First-principles data

Crystal; Symmetry; Functional; Result
GaTlTe₂; I4/mcm; B3LYP; "cell volume V 564.8 Å³; number of formula units Z 4; volume per atom 35.30 Å³"
PdPtSi₂; Pmc2₁; DFT (PBE); cell volume V (8 atoms) 123.0 Å³
ZrTiO4; I41/a; r2SCAN meta-GGA; cell volume V (24 atoms) 258.0 Å³
In2S2Se; C2; PET-OMat-S (machine-learned potential); "cell volume V 483.5 Å³; number of atoms in the cell 20"
CrCoY₂O₆; R-3; PET-OMat-S (machine-learned potential); cell volume V (hexagonal axes, Z = 3) 327.5 Å³
Rb2O2; Immm; r2SCAN meta-GGA; cell volume V (Z = 2) 176.8 Å³
PbPt₂Te; R3m; r2SCAN meta-GGA; "cell volume V (hexagonal axes) 286.2 Å³; number of formula units Z 3; volume per atom 23.85 Å³"
NiCu₅F₈; R-3m; PBE+U; "cell volume V (hexagonal axes) 546.4 Å³; number of formula units Z 3"
Bi₄Zn₂Sr₂CaBa; Cm; PET-OMat-S (machine-learned potential); "cell volume V (20 atoms) 697.6 Å³; volume per atom 34.88 Å³"
Ta4CN3; P2/m; MACE-MPA-0 (machine-learned potential); cell volume V (Z = 1) 86.66 Å³
monoclinic NaOH; P2₁/m; DFT (PBEsol); "cell volume V 62.45 Å³; number of formula units Z 2; volume per atom 10.41 Å³"
Re₂W₅; C2/m; DFT (PBEsol); "cell volume V 215.5 Å³; number of atoms in the cell 14"